Computed values

r2SCAN+rVV10 with HSE06 band edges run on boron suboxide (10-11) [R-3m] deposited on Ba₂TiSi₂O₈(100) [P4bm] finished: valence offset (film less substrate) = 3.17 eV, conduction offset (film less substrate) = 0.11 eV
r2SCAN+rVV10 with HSE06 band edges run on zirconia(100) [P4₂/nmc] deposited on CaZn₂P₂(0001) [P-3m1] finished: valence offset (film less substrate) = -3.45 eV, conduction offset (film less substrate) = 0.75 eV
r2SCAN+rVV10 with HSE06 band edges run on hafnium oxide (010) [Pbca] deposited on lanthanum disilicate (011) [P2₁/c] finished: valence offset (film less substrate) = -1.99 eV, conduction offset (film less substrate) = -2.93 eV
r2SCAN+rVV10 with HSE06 band edges run on lanthanum oxybromide (001) [P4/nmm] deposited on titanium dioxide (100) [P4₂/mnm] finished: valence offset (film less substrate) = 0.460 eV, conduction offset (film less substrate) = 2.11 eV
r2SCAN+rVV10 with HSE06 band edges run on R-3m Bi2Te3(0001) on Fm-3m BaO(100) finished: valence offset (film less substrate) = -0.0342 eV, conduction offset (film less substrate) = -3.00 eV
r2SCAN+rVV10 run on indium antimonide (110) [F-43m] deposited on HgCdTe₂(100) [P-4m2] [zincblende (110)], lattice match 2 (remark: not checked against measurements) finished: valence offset (film less substrate) = 0.38 eV, conduction offset (film less substrate) = 0.21 eV
r2SCAN+rVV10 with HSE06 band edges run on gallium arsenide (110) [F-43m] deposited on calcium hydride chloride (001) [P4/nmm] finished: valence offset (film less substrate) = 1.90 eV, conduction offset (film less substrate) = -1.72 eV
r2SCAN+rVV10 with HSE06 band edges run on F-43m GaSb(111)A on P-3c1 Mg4Ta2O9(0001) finished: valence offset (film less substrate) = 3.72 eV, conduction offset (film less substrate) = -1.55 eV
r2SCAN+rVV10 with HSE06 band edges run on Sr₃P₂O₈(0001) [R-3m] deposited on aluminum fluoride (0001) [R-3c] finished: valence offset (film less substrate) = 8.64 eV, conduction offset (film less substrate) = 5.43 eV
r2SCAN+rVV10 with HSE06 band edges run on CaCd₂P₂(0001) [P-3m1] deposited on molybdenum disulfide (0001) [R3m] finished: valence offset (film less substrate) = 0.91 eV, conduction offset (film less substrate) = 1.11 eV
r2SCAN+rVV10 with HSE06 band edges run on aluminum arsenide (110) [F-43m] deposited on cadmium silicon arsenide (110) [I-42d] (remark: not checked against measurements) finished: valence offset (film less substrate) = -0.40 eV, conduction offset (film less substrate) = 0.13 eV
r2SCAN+rVV10 with HSE06 band edges run on Fd-3m Ge(110) on P-4m2 Ga2AsP(100) [zincblende (110)] (remark: not checked against measurements) finished: valence offset (film less substrate) = 0.82 eV, conduction offset (film less substrate) = -0.27 eV